Simulation summary

Mo0.5W0.5S2 on InSe was studied in r2SCAN+rVV10 with HSE06 band edges, where its electron barrier from the lower sheet into the upper equals 0.0307 eV.